DFT results

Formula	Symmetry	Theory	Result
monoclinic CuAgHgSnTe₄	C2, #5	OFR2	unit cell volume 499.5 Å³; number of atoms in the cell 16
monoclinic Zr₃Mo₂Co₂Si₂	P2₁, #4	r²SCAN	unit cell volume (36 atoms) 572.8 Å³
orthorhombic Rb₃Mg₂HgBi₃	Pmmn, #59	r2SCAN+rVV10	unit cell volume 632.5 Å³; number of formula units Z 2
tetragonal Na₂Li₃F₅	I4/mmm, #139	GGA-PBEsol	unit cell volume 202.6 Å³; number of atoms in the cell 20